{"compound": "cubic perovskite RbTaO3", "method": "SOGGA", "unit cell volume (Z = 1) [Å³]": 65.01, "volume per atom [Å³]": 13.00}
{"compound": "TiP2", "space_group": "C2/m, no. 12", "method": "DFT (r2SCAN)", "unit cell volume [Å³]": 186.0, "number of atoms in the cell": 12}
{"compound": "Cs5Mo4O13(OH)3", "space_group": "R3, no. 146", "method": "DFT (r2SCAN)", "unit cell volume (hexagonal axes, 84 atoms) [Å³]": 1807}
{"compound": "B1 SiC", "method": "DFT-PBE", "unit cell volume (8 atoms) [Å³]": 67.27}
{"compound": "CuO", "space_group": "Cccm, no. 66", "method": "DFT (r2SCAN)", "unit cell volume [Å³]": 234.2, "number of atoms in the cell": 24}
{"compound": "Li2CdGeO4", "space_group": "Pmn21", "method": "hybrid DFT (HSE06)", "unit cell volume (16 atoms) [Å³]": 187.2}
{"compound": "CaBi2S4", "space_group": "R-3m", "method": "r2SCAN+D3(BJ)", "unit cell volume (hexagonal axes) [Å³]": 530.9, "number of formula units Z": 3}
{"compound": "Au2Pd2In", "space_group": "C2/m, no. 12", "method": "r2SCAN+SOC", "unit cell volume [Å³]": 168.1, "number of formula units Z": 2}
{"compound": "SrPtSn2", "space_group": "Cmcm, no. 63", "method": "PET-MAD-S 1.6 (machine-learned potential)", "unit cell volume (16 atoms) [Å³]": 421.9}
{"compound": "MnFe2CoNi2", "space_group": "P4/mmm, no. 123", "method": "MEAM (force field)", "unit cell volume (Z = 1) [Å³]": 69.14}
{"compound": "Li2NpPuF8", "space_group": "I-4, no. 82", "method": "r2SCAN+U", "unit cell volume (24 atoms) [Å³]": 320.4}
{"compound": "Sr3Er2Ru12O36", "space_group": "R-3m, no. 166", "method": "DFT (r2SCAN)", "unit cell volume (hexagonal axes) [Å³]": 2092, "number of atoms in the cell": 159, "volume per atom [Å³]": 13.16}